LiIn2AsS2 [I-4m2] | DFT (r2SCAN) | enthalpy of formation: -0.87 eV per atom
zinc metatitanate (ZnTiO$_3$) [P$\bar{1}$] | DFT (r2SCAN) | enthalpy of formation: -2.53 eV per atom; vs measured: ZnTiO3 (R-3): formation enthalpy = -309.1 kcal/mol, or -2.681 eV/atom (298 K)
TlCaCdBr$_5$ [C2/c] | r2SCAN+rVV10 | enthalpy of formation: -1.45 eV per atom
ScAu2In [Fm-3m] | DFT (r2SCAN) | enthalpy of formation: -0.69 eV per atom
TaNbCo$_4$Mo$_2$ [P$\bar{4}$m2] | RPA@r2SCAN | enthalpy of formation: 0.18 eV per atom
Y$_2$Co$_3$CuGe$_4$ [P$\bar{4}$m2] | DFT (r2SCAN) | enthalpy of formation: -0.50 eV per atom
Mg$_4$Zn$_3$Sb$_2$O$_{12}$ [C2/c] | DFT (r2SCAN) | enthalpy of formation: -2.16 eV per atom
BaCaI$_4$ [P2/c] | r2SCAN+rVV10 | enthalpy of formation: -1.93 eV per atom
pyrochlore holmium tin oxide | DFT (r2SCAN) | enthalpy of formation: -2.87 eV per atom
Mg$_8$Be$_8$PbSn$_{15}$P$_{32}$ [P1] | r2SCANh | enthalpy of formation: -0.31 eV per atom
Cs$_2$HgSiTe$_4$ [C2/c] | r2SCAN+rVV10 | enthalpy of formation: -0.69 eV per atom
Fe3Ir2 [I4/mmm] | DFT (r2SCAN) | enthalpy of formation: -0.15 eV per atom
MnPd$_5$Si [P4/mmm] | DFT (r2SCAN) | enthalpy of formation: -0.54 eV per atom
HfRuGa2 [Cmcm] | GAM (remark: doubtful: it includes the strain energy of another functional's geometry) | enthalpy of formation: -0.50 eV per atom
Ca$_2$Ir$_4$GeP$_3$ [P$\bar{4}$m2] | DFT (r2SCAN) | enthalpy of formation: -0.85 eV per atom
Fe$_6$CoPt$_2$Mn [P4mm] | DFT (r2SCAN) (remark: doubtful: it includes the strain energy of another functional's geometry) | enthalpy of formation: -0.08 eV per atom